When WNbSe₄ (Cm) is calculated with GFN1-xTB (tight binding) (remark: without LO-TO splitting), the top optical phonon is 291 cm-1. When SnCoTeO₆ (P3̄1c) (300 K) is calculated with r2SCAN+U, the lattice thermal conductivity (a) is 9.1 W/(m K), the lattice thermal conductivity (b) is 9.1 W/(m K) and the lattice thermal conductivity (c) is 6.4 W/(m K). We ran r2SCAN with spin–orbit coupling on ZnLiBr₃ (P2₁/m) and found that its valence spin splitting is 0.00 meV, its valence spin splitting coefficient α is 0.00 eV Å, its conduction spin splitting is 0.00 meV and its conduction spin splitting coefficient α is 0.00 eV Å. When BaGeO₃ (P2₁2₁2₁) is calculated with r²SCAN, the electronic permittivity is 3.07, the ionic permittivity is 8.01, the refractive index is 1.75, the birefringence is 0.009, the reflectance below the gap is 0.075 and the electronic polarisability is 8.33 Å³ per formula unit. Experimentally, BaGeO3 (hexagonal) has a refractive index of 1.678 (at 589 nm, least principal value). We ran r2SCAN+rVV10 on monolayer WSSe (S side down) on Ti(10-10) (remark: the sheet didn't stay whole) and found that its unrelaxed work of separation is 3.786 J/m², its spacing is 1.553 Å, its work function of the contact is 3.945 eV and its change of vacuum level on adding the sheet is 0.373 eV. When CuPrO₃ (Pnma) is calculated with r2SCAN+U, the shear modulus is 76 GPa and the Young's modulus is 197 GPa. When the lithium interstitial (Liᵢ) in BeS (R3m) (in the growth limit that most favours this defect) is calculated with r2SCAN with HSE06 band edges, the formation energy with Fermi level in mid gap is 0.85 eV. We ran r2SCAN+rVV10 on C₂H₄O₂N₂ (P2₁/c) (remark: without LO-TO splitting) and found that its top optical phonon is 3117 cm-1. When BiOI on ZrSe2 is calculated with r2SCAN+rVV10 with HSE06 band edges (remark: this method failed a lab check: barrier for holes), the hole barrier from the lower sheet into the upper is 0.844 eV. We ran r²SCAN on In₄Ag₆Ba (P6̄) and found that its states at the Fermi level per eV per atom of its element (Ba 5d) is 0.91, its states at the Fermi level per eV per atom of its element (Ag 4d) is 0.062, its states at the Fermi level per eV per atom of its element (In 5s) is 0.094 and its states at the Fermi level per eV per atom of its element (In 5p) is 0.65. We ran BEEF-vdW on PtAg5 (P-62m) and found that its energy of formation is 0.00 eV/atom. When hexagonal GaN(101̄0) covered by hexagonal Ta₂AlC(0001) is calculated with r2SCAN+rVV10 (remark: this method failed a lab check: work of separation), the work of separation is 3.86 J/m². When hexagonal InFeO₃ (300 K) is calculated with r2SCAN+U, the frequency below which heat is carried (50%) is 75 cm-1 and the frequency below which heat is carried (90%) is 219 cm-1. We ran r2SCAN+rVV10 on amorphous Si71Sr19La10 oxide (remark: a learned potential made the glass; this method failed its lab check; its conductivities tend to be low) and found that its Allen-Feldman thermal conductivity (600 K) is 0.781 W/(m K). When cubic C(100) covered by tetragonal MoB(001) is calculated with r2SCAN+rVV10 (remark: this method failed a lab check: work of separation), the work of separation is 3.47 J/m². We ran r²SCAN on NbGaCe₂N₅ (Cmc2₁) and found that its electrons per atom (filled shells, Ga 4p) is 0.9, its band centre from the Fermi level (filled shells, Ga 4p) is -4.37 eV, its electrons per atom (filled shells, Nb 4d) is 2.9, its band centre from the Fermi level (filled shells, Nb 4d) is -4.22 eV, its electrons per atom (filled shells, N 2p) is 4.0 and its band centre from the Fermi level (filled shells, N 2p) is -3.42 eV. When La on Sr's site in SrTiO3 (P4mm) (in the growth that favours it most) is calculated with r2SCAN with HSE06 band edges (remark: By its imaginary polar vibration the perfect crystal would distort at 0 K, and these numbers are for the undistorted form), the formation energy with Fermi level at valence band top (charge +1) is -3.14 eV and the formation energy with Fermi level at valence band top (charge 0) is 0.21 eV. We ran r2SCAN+rVV10 on Cr₂MnSe₆ (C2/m) and found that its mean phonon frequency (Mn) is 209 cm-1, its mean phonon frequency (Cr) is 191 cm-1 and its mean phonon frequency (Se) is 145 cm-1. We ran r2SCAN+U on rhombohedral La2NiMnO6 (R-3) and found that its mean electron mass is 1.30 m_e. When Mo₂AgLaO₈ (I4̄) is calculated with r²SCAN, the energy above hull is 0.0 meV/atom, the cohesive energy is 5.75 eV/atom and the density is 5.63 g/cm³. We ran HSE on NiCu2In4 (R-3m) and found that its volume is 19.6 Å³/atom. We ran HISS on C₈H₇NSe₂ (P2₁) (remark: doubtful) and found that its hole mass (harmonic mean over directions) is 2.272 m_e. When Ta₂SnO₆ (Pnma) is calculated with r2SCAN with the gap of HSE06, with independent particles, the highest principal refractive index at 532 nm is 2.45. When RhAg (P-3m1) is calculated with GGA-PBEsol, the volume is 15.0 Å³/atom.